DFT results

Calculations on KIrO4 in I41/amd with r²SCAN yield a cell volume of 438.0 Å³ and a number of atoms in the cell of 24.
With GGA-PBEsol, we obtain for monoclinic CsCuS3Si in C2/m, #12 a cell volume of 654.7 Å³ and a number of formula units Z of 4.
Calculations on Lu2MgS4 thiospinel with HSE yield a cell volume (Z = 8) of 1324 Å³.
With HSE, we obtain for monoclinic C3NZr6 in C2, #5 a cell volume (Z = 2) of 305.8 Å³ and a volume per atom of 15.29 Å³.